Simulation summary

[BEEF-vdW] intermetallic Ti3Sn (Pm-3m), arsenic-on-tin substitution, 1 in 8: average DOS within approximately ±0.4 eV of the Fermi level = 1.483 states/eV per atom
[r2SCAN+rVV10 shifted to the HSE06 gap] Tl2In3I5 (C2/m): calculated energy difference ΔE (absorption onset minus band gap) = 0.07 eV, direct absorption onset at α = 10 μm⁻¹ = 2.78 eV, direct contribution to the absorption coefficient at 589 nm = 2.1 per μm, maximum theoretical PV efficiency for a 0.5-micrometer-thick absorber (direct absorption only) = 22.8 %
[r2SCAN meta-GGA] MgInGaF6 (P312): E_above_hull = 34 meV atom⁻¹, cohesive energy E_c = 4.31 eV/atom, mass density = 3.80 g/cm3
[HSE06 with spin–orbit coupling] strontium tin fluoride SrSnF4 (P4/nmm), valence-band holes: thermopower at 300 K for a doping level of 1e+18 cm⁻³ = 740 μV/K, thermopower at 300 K for a doping level of 1e+19 cm⁻³ = 542 μV/K, thermopower at 300 K for a doping level of 1e+20 cm⁻³ = 344 μV/K, thermopower at 300 K for a doping level of 1e+21 cm⁻³ = 150 μV/K
[r2SCAN meta-GGA] Sr2Zr3O8 (C2/m), at 300 K: third-order anharmonic force in classically sampled thermal configurations as a percent of the harmonic force = 15, percentage share of four-phonon interactions in the scattering of heat-conducting phonons = 4, percentage of κ_lat carried by phonon coherences = 5
[RPBE] intermetallic Mn2Fe3Ga3 (Cm), (3 1 -2)-oriented surface, slab: large: energy of hydrogen adsorption with the revised Perdew–Burke–Ernzerhof (RPBE) functional = -0.69 eV, CH3 adsorption energy using the revised PBE functional of Hammer, Hansen and Nørskov = 0.61 eV, ΔE_H* − ΔE_CH3* from RPBE = -1.29 eV
[r2SCAN with HSE06 band edges] barium calcium tungsten oxide Ba2CaWO6 (I4/m), potassium-on-barium substitution: emission FWHM at 300 K for electron capture in charge state 0 = 0.74 eV
[r2SCAN meta-GGA] intermetallic Ba2Pt3AuSn4 (P-4m2): tin 5s occupation number per atom = 1.6, occupied Sn 5s band center relative to the Fermi level = -7.49 eV, tin 5p occupation number per atom = 2.9, occupied Sn 5p band center relative to the Fermi level = -3.02 eV
[r2SCAN+U] nickel tin oxide NiSnO3 (R-3): mean vibrational wavenumber of the Ni sublattice = 215 cm⁻¹, mean vibrational wavenumber of the Sn sublattice = 212 cm⁻¹, mean vibrational wavenumber of the O sublattice = 460 cm⁻¹
[r2SCAN with spin–orbit coupling] barium titanium nitride BaTiN2 (P4/nmm), valence-band holes (remark: The undoped crystal's own electrons and holes change the coefficient by 10 μV/K or more up to 10¹⁸ per cm³ at 900 K, and the second set's often at heavier doping and lower temperature too. Those values hang on the gap, and on giving electrons and holes the same relaxation time. r2SCAN usually makes a gap too narrow. HSE06 gives these bands a gap of 1.74 eV): thermopower at 300 K for a doping level of 1e+18 cm⁻³ = 671 μV/K, thermopower at 300 K for a doping level of 1e+19 cm⁻³ = 473 μV/K, thermopower at 300 K for a doping level of 1e+20 cm⁻³ = 275 μV/K, thermopower at 300 K for a doping level of 1e+21 cm⁻³ = 87 μV/K
[r2SCAN meta-GGA] gadolinium aluminum oxide GdAlO2 (P21/c) (remark: the magnetic order is undecided): largest site-resolved magnetic moment = 7.24 μ_B, μ_0M = 0.00 T, absolute DOS spin polarization at E_F = 0.00 %, energy by which FM order is favored over the best competing order = -11 meV per magnetic atom
[r2SCAN meta-GGA] La3Ni7B2 (R-3m): imaginary dielectric function ε_2 (interband only) at 0.5 eV = 44, imaginary dielectric function ε_2 (interband only) at 0.75 eV = 36, imaginary dielectric function ε_2 (interband only) at 1 eV = 40, imaginary dielectric function ε_2 (interband only) at 1.25 eV = 35, imaginary dielectric function ε_2 (interband only) at 1.5 eV = 29, imaginary dielectric function ε_2 (interband only) at 2 eV = 22
[r2SCAN meta-GGA] BaMg(CO3)2 (R-3): E_above_hull = 2 meV atom⁻¹, cohesive energy E_c = 5.93 eV/atom, mass density = 3.84 g/cm3; vs expt.: BaMg(CO3)2 (norsethite, R32): density 3.837 g/cm³ (single crystal, natural)
[r2SCAN meta-GGA] sodalite-type Sr4Al6O12Te: shear modulus G = 39 GPa, modulus of elasticity = 101 GPa
[r2SCAN meta-GGA] scandium phosphide ScP5 (P21/m), at 300 K: lattice component of thermal conductivity (κ_l) = 10 W/m·K, κ_L (isotopically pure) = 10 W/m·K, κ_L at 100 nm grain size = 6.6 W/m·K, phononic thermal diffusivity = 5.4 mm²/s, C_V = 1.86 MJ/(m³ K), heat-capacity-weighted anharmonic phonon linewidth as a percentage of frequency = 0.77
[r2SCAN meta-GGA] potassium lead oxide K2PbO3 (Pnma): u_rms(O) along a at 298 K = 0.115 Å, O rms displacement from equilibrium along b, ⟨u_b²⟩^(1/2), at 298 K = 0.122 Å, u_rms of O along c at 298 K = 0.144 Å
[HSE06 hybrid DFT] BaSrCa2P2O (I4mm), -0.5% uniaxial strain along [001]: mean transverse strain ε_trans = 0.089 %
[r2SCAN+rVV10] P63/mmc Ru(0001) on R-3m MgAl2Se4(0001): closest atomic contact across the interface = 2.57 Å, interface dipole (ID) = 1.59 eV
[r2SCAN+rVV10] rubidium platinum protactinium selenide RbPtPaSe3 (Cmcm): rubidium 4p occupation number per atom = 6.0, rubidium 4p band centre (filled states only, valence band top at zero) = -11.62 eV, platinum 5d occupation number per atom = 8.9, platinum 5d band centre (filled states only, valence band top at zero) = -2.97 eV, protactinium 6d occupation number per atom = 2.9, protactinium 5f occupation number per atom = 1.7
[HSE06 hybrid DFT] Cs6Li9S2Br13 (P1), middle pair: calculated largest E_g near the Fermi energy = 3.599 eV, calculated gap between the highest occupied and lowest unoccupied levels = 3.599 eV, energy of the pair relative to the two isolated defects = -1.829 eV
[r2SCAN meta-GGA] intermetallic Ba4SrInGa5 (P-6m2): CIELAB lightness L* = 75, CIE 1976 a* coordinate = 0.00, b* (CIELAB color) = 1, C*_ab = 1
[r2SCAN meta-GGA] intermetallic MgAg6In (Amm2): shear modulus G = 21.7 GPa, modulus of elasticity = 60.4 GPa, Poisson's ratio ν = 0.39, mass density = 9.13 g/cm3, B = 90.8 GPa, universal anisotropy index A^U = 1.2
[r2SCAN meta-GGA] intermetallic Mg3Y2La (P4/mmm): lowest zone-center optical phonon frequency (negative if imaginary) = 70.09 cm⁻¹
[r2SCAN meta-GGA] zinc beryllium selenide ZnBeSe2 (Pna21): conduction-band effective mass = 0.22 m_e